DFT results

r²SCAN+rVV10 gives CuMgScS3 (R3m) a unit cell volume (hexagonal axes) of 645.8 Å³, a number of atoms in the cell of 36 and a volume per atom of 17.94 Å³.
r²SCAN+rVV10 predicts that HfGeTe (P4/nmm) has a unit cell volume of 126.8 Å³ and a number of formula units Z of 2.
GGA-PBE predicts that TbPdCu4 (F-43m) has a unit cell volume of 357.1 Å³ and a number of formula units Z of 4.
r²SCAN predicts that ScYAl2N4 (P2/m) has a unit cell volume (8 atoms) of 85.17 Å³.
PET-MAD-S 1.6 (machine-learned potential) gives Sc2YN3 (I4/mmm) a unit cell volume of 150.4 Å³ and a number of atoms in the cell of 12.
r²SCAN+rVV10 predicts that KAg2VS4 (I-42m) has a unit cell volume of 364.5 Å³ and a number of formula units Z of 2.
GGA-PBEsol predicts that MnRhNiGe (F-43m) has a unit cell volume of 204.4 Å³, a number of formula units Z of 4 and a volume per atom of 12.77 Å³.
GGA-PBEsol gives IrAl6Si2 (P-62m) a unit cell volume (9 atoms) of 143.1 Å³.
HSE gives YTiN2 (R-3m) a unit cell volume (hexagonal axes) of 138.4 Å³ and a number of formula units Z of 3.
PET-MAD-S 1.6 (machine-learned potential) gives SiGe7 (Amm2) a unit cell volume (16 atoms) of 360.6 Å³.
GGA-PBE gives Nb2IrB2 (P4/mnc) a unit cell volume of 241.2 Å³ and a number of atoms in the cell of 20.
GGA-PBEsol predicts that Ta4CSb2P (P-3m1) has a unit cell volume (Z = 1) of 135.3 Å³.
r²SCAN+rVV10 gives HgCdTe2 (Ibam) a unit cell volume (16 atoms) of 522.4 Å³.
MACE-MPA-0 (machine-learned potential) gives CoNiCu5 (C2/c) a unit cell volume of 326.8 Å³ and a number of atoms in the cell of 28.
PET-OMat-S (machine-learned potential) predicts that Pb2SeTe (P-4m2) has a unit cell volume of 179.5 Å³, a number of formula units Z of 1 and a volume per atom of 44.86 Å³.
GGA-PBEsol predicts that titanium orthosilicate (Pnc2) has a unit cell volume of 106.4 Å³ and a number of formula units Z of 2.
r²SCAN predicts that In2Ga3N2Sb3 (R3m) has a unit cell volume (hexagonal axes, 30 atoms) of 701.0 Å³.
r²SCAN gives Fe2HfO4 (I41/a) a unit cell volume of 294.8 Å³, a number of formula units Z of 4 and a volume per atom of 10.53 Å³.
r²SCAN predicts that Cu2ScAlS4 (I-4) has a unit cell volume (Z = 2) of 313.6 Å³.
GGA-PBE gives HfMoO5 (C2) a unit cell volume of 352.6 Å³ and a number of atoms in the cell of 28.
LDA gives Y4Se3S (Pm-3m) a unit cell volume (8 atoms) of 173.8 Å³ and a volume per atom of 21.72 Å³.
PBE+U predicts that Ag4VOsO6 (C2) has a unit cell volume of 338.9 Å³ and a number of atoms in the cell of 24.
HSE gives KNaTeBr4Cl2 (C2) a unit cell volume (Z = 2) of 647.4 Å³.
HISS gives Zr3As (Pm-3n) a unit cell volume (8 atoms) of 161.4 Å³ and a volume per atom of 20.18 Å³.